First-principles data

| compound | space group | functional | result | measured |
|---|---|---|---|---|
| AgTi2Te4 | P-1 | r²SCAN+rVV10 | total DOS at the Fermi energy calculated with SOC 0.20 per eV per atom | - |
| Sr3MgIr8 | R3m | DFT-r2SCAN | total DOS at the Fermi energy calculated with SOC 0.97 per eV per atom | - |
| Ta4Ru5Al | P4/mmm | DFT-r2SCAN | total DOS at the Fermi energy calculated with SOC 0.63 per eV per atom; cohesive energy E_c including the spin-orbit interaction 6.93 eV per atom | - |
| Sr3Mn2Sn7 | Cmmm | DFT-r2SCAN | total DOS at the Fermi energy calculated with SOC 0.37 per eV per atom | - |
| body-centered cubic Pt | - | DFT-r2SCAN | total DOS at the Fermi energy calculated with SOC 0.92 per eV per atom; cohesive energy E_c including the spin-orbit interaction 5.04 eV per atom | Pt (Fm-3m): cohesive energy 565.4 kJ/mol |
| LiPbNp2O8 | C2/m | DFT-r2SCAN | total DOS at the Fermi energy calculated with SOC 0.63 per eV per atom | - |
| Sc2Sn | P6_3/mmc | DFT-r2SCAN | total DOS at the Fermi energy calculated with SOC 0.44 per eV per atom | - |
| VAsTe | Immm | DFT-r2SCAN | total DOS at the Fermi energy calculated with SOC 0.30 per eV per atom | - |
| V4CoPt5 | Pmmm | DFT-r2SCAN | total DOS at the Fermi energy calculated with SOC 0.69 per eV per atom; cohesive energy E_c including the spin-orbit interaction 5.42 eV per atom | - |
| Sr12Au6Al | Im-3 | DFT-r2SCAN | total DOS at the Fermi energy calculated with SOC 0.76 per eV per atom | - |
| Nb2Te2Se | C2/m | DFT-r2SCAN | total DOS at the Fermi energy calculated with SOC 0.31 per eV per atom | - |
| Sr2IrAuC | P4/mmm | DFT-r2SCAN | total DOS at the Fermi energy calculated with SOC 0.34 per eV per atom | - |
| La2Au9Zn3 | C222 | DFT-r2SCAN | total DOS at the Fermi energy calculated with SOC 0.36 per eV per atom | - |
| HfPd9Te2 | P4/mmm | DFT-r2SCAN | total DOS at the Fermi energy calculated with SOC 0.59 per eV per atom | - |
| Ag5Au2Al | Pbam | DFT-r2SCAN | total DOS at the Fermi energy calculated with SOC 0.25 per eV per atom | - |
| CaAu | Cmcm | DFT-r2SCAN | total DOS at the Fermi energy calculated with SOC 0.69 per eV per atom | - |